First-principles data

With G₀W₀@r2SCAN, with r2SCAN's spin-orbit correction, we obtain for MgZn4Te5 (R3m, no. 160) (light: 520, lifetime: 1, gap: G0W0, bands: semilocal) a theoretical band gap Eg in the photovoltaic cell of 2.45 eV.